Calculated properties

crystal & space group & system & theory & result \\
\hline
TiYO$_3$F & C2/m, no. 12 & - & r2SCAN meta-GGA & vibrational free energy (50 K) 65 meV/atom; vibrational free energy (100 K) 63 meV/atom; vibrational free energy (200 K) 55 meV/atom; vibrational free energy (298 K) 38 meV/atom; vibrational free energy (600 K) -48 meV/atom; vibrational free energy (1000 K) -219 meV/atom \\
Ce$_2$LiNa$_3$O$_6$ & C2/m, no. 12 & - & r2SCAN meta-GGA & distance to the next valence band 0.04 eV \\
KCa$_2$(HPO$_4$)(H$_2$PO$_4$)$_3$·2H$_2$O & P1, no. 1 & - & r2SCAN meta-GGA & elastic constant (C44) 22.9 GPa; elastic constant (C55) 26.1 GPa; elastic constant (C66) 22.3 GPa; elastic constant (C14) 2.2 GPa; elastic constant (C15) 4.1 GPa; elastic constant (C16) 0.0 GPa \\
SnHgYb & P6$_3$mc, no. 186 & 119Sn Mössbauer effect & r2SCAN meta-GGA & isomer shift against CaSnO3 or SnO2 (Sn) 1.90 mm/s; quadrupole splitting (Sn) -0.23 mm/s; field gradient Vzz (Sn) 2.76 ×10²¹ V/m²; field gradient's asymmetry (Sn) 0.00 \\
GaRh$_2$CaSi & I4mm, no. 107 & - & r2SCAN meta-GGA & elastic constant (C11) 191 GPa; elastic constant (C12) 91.4 GPa; elastic constant (C13) 75.8 GPa; elastic constant (C33) 154 GPa; elastic constant (C44) 56.1 GPa; elastic constant (C66) 92.4 GPa \\
Nd$_2$O$_2$Se & P$\bar{3}$m1, no. 164 & at 300 K & r2SCAN meta-GGA & lattice thermal conductivity (a) 15 W/(m K); lattice thermal conductivity (b) 15 W/(m K); lattice thermal conductivity (c) 9.9 W/(m K) \\
Al$_2$GeO$_6$H$_2$ & C2/c, no. 15 & - & r2SCAN meta-GGA & rms displacement at 298 K (O, a) 0.072 Å; rms displacement at 298 K (O, b) 0.070 Å; rms displacement at 298 K (O, c) 0.076 Å; rms displacement at 298 K (H, a) 0.138 Å; rms displacement at 298 K (H, b) 0.152 Å; rms displacement at 298 K (H, c) 0.210 Å \\
Zr2TiCo4As4 & Pm & - & r2SCAN meta-GGA & net magnetic moment 0.0 μB/atom \\